According to r2SCAN+rVV10, Cu2SnTe2Se (Imm2) has a unit cell volume of 317.0 Å³, a number of formula units Z of 2 and a volume per atom of 26.42 Å³. At the r2SCAN+rVV10 level, V3Se2 (No. 139) shows a unit cell volume (Z = 2) of 169.8 Å³. According to PBEsol, La2Co2PbGe3Si2 (No. 5) has a unit cell volume (20 atoms) of 374.4 Å³ and a volume per atom of 18.72 Å³. According to r²SCAN, BaAg2SiO3Se (No. 35) has a unit cell volume of 572.8 Å³, a number of formula units Z of 4 and a volume per atom of 17.90 Å³. According to r2SCAN+rVV10, CoPtFe6 (No. 187) (remark: not the ground state) has a unit cell volume of 99.46 Å³ and a number of atoms in the cell of 8. According to r2SCAN+rVV10, La3PtNTe (P21/m) has a unit cell volume of 365.8 Å³ and a number of atoms in the cell of 12. At the r²SCAN level, Ba2SrPt2 (No. 127) shows a unit cell volume of 319.5 Å³, a number of formula units Z of 2 and a volume per atom of 31.95 Å³. According to r²SCAN, Ir6Ga3Sn2B2 (No. 189) has a unit cell volume (Z = 1) of 196.3 Å³.